Calculated properties

When Sr2CaSnS4 (P2/m) is calculated with r²SCAN+rVV10, the field gradient Vzz (Ca) is 0.25 ×10²¹ V/m², the field gradient's asymmetry (Ca) is 0.39, the quadrupole coupling size (Ca) is 0.244 MHz, the highest NQR line (Ca) is 0.052 MHz, the field gradient Vzz (Sn) is 0.24 ×10²¹ V/m² and the field gradient's asymmetry (Sn) is 0.18.
We ran DFT-HSE06 on NiAs-type ScTe (under uniaxial strain of -1% in the [1-100] direction) and found that its lowest optical phonon at the zone centre (negative if imaginary) is 121.9 cm⁻¹.